| Crystal | Symmetry | System | Theory | Remark | Result |
|---|---|---|---|---|---|
| thallium niobate | R3m, #160 | - | HSE12 | - | average electron effective mass 1.16 m_e |
| diamond cubic silicon | - | chlorine–bismuth complex (Clᵢ–Bi_Si) | hybrid DFT (HSE06) | Bi_Si–Cl_i(+2) is lower with its parts further apart | association energy (E_F at the VBM, energy released on pairing) -0.46 eV; association energy (E_F at midgap, energy released on pairing) -0.46 eV |